Computed values

Y3AuO6 (P-1) was studied in HSE06, where its electronic part of the relative permittivity (εel) equals 4.29, its index of refraction (n) equals 2.07, its birefringence equals 0.277, its normal-incidence reflectivity from ε∞ equals 0.122 and its electronic polarizability equals 16.9 Å³ per formula unit. YAsO4 (Cmcm) was studied in HSE06, where its calculated minimum direct energy gap equals 5.87 eV. Within r2SCAN, Sc₂CS (R3m, No. 160) is found to have a lowest zone-centre optic mode frequency (negative when imaginary) of 206.6 cm-1. A Hᵢ center in pyrite platinum diphosphide (growth conditions most conducive to defect formation) was studied in r2SCAN with HSE06 band edges, where its ΔEf(q = +1) with the Fermi energy at the VBM equals 1.61 eV, its ΔEf(q = 0) with the Fermi energy at the VBM equals 2.87 eV and its ΔEf(q = -1) with the Fermi energy at the VBM equals 3.58 eV. Ti₃Mo₄ (I4/mmm, No. 139) was studied in HSE06, where its elastic stiffness c33 equals 274.2 GPa, its elastic stiffness c44 equals 73.37 GPa, its Poisson's ratio from the Hill-averaged bulk and shear moduli equals 0.296, its polycrystalline longitudinal sound velocity equals 6.203 km s⁻¹, its isotropic aggregate VS equals 3.336 km s⁻¹ and its Debye characteristic temperature from elastic data equals 441.4 K. Within HSE06, Al on Si's site next to O on C's site in 3C-SiC (F-43m) (remark: Al_Si(0) may not be converged) is found to have an association energy for EF at the VBM (energy released on pairing) of 1.57 eV and an association energy for neutral pair from neutral constituents (energy released on pairing) of 3.44 eV. A Liᵢ center in Cs₂LiAl₃F₁₂ (R3̄m, No. 166) was studied in r2SCAN with HSE06 band edges (remark: further charges may be stable), where its number of unpaired electrons (q = +1) equals 0.00 and its number of unpaired electrons (q = 0) equals 1. LuYRh₈B₈ (P4̄m2, No. 115) was studied in r2SCAN, where its ΔEf equals -0.63 eV atom⁻¹.